Calculated properties

Sn1 Te2 Zn1 (space group R-3m, rhombohedral); SevenNet-l3i5 (machine-learned potential); cell volume (hexagonal axes) 338.4 Å³; number of formula units Z 3; volume per atom 28.20 Å³
O2 Pd1 Rh1 (space group R-3m, rhombohedral); vdW-DF3-opt1; cell volume (hexagonal axes, Z = 3) 143.2 Å³
As1 Eu3 I3 (space group I4132, cubic); r2SCAN+rVV10; cell volume 2040 Å³; number of atoms in the cell 56
AlGa3P3As (space group Cm); PBE; cell volume 344.3 Å³; number of formula units Z 2
Mg1 Pd2 Sn1 (space group P4/mmm, tetragonal); r2SCAN; cell volume (Z = 1) 68.08 Å³; volume per atom 17.02 Å³
Ga1 Mg4 Si1 Sn2 Sr4 (space group Pm, monoclinic); PET-OMAD-S (machine-learned potential); cell volume (Z = 1) 332.6 Å³
Cd2 Hg4 S3 Se3 (space group P1, triclinic); PBEsol; cell volume (Z = 1) 323.2 Å³
Ca1 Ir1 La3 (space group P21, monoclinic); r2SCAN; cell volume 348.5 Å³; number of formula units Z 2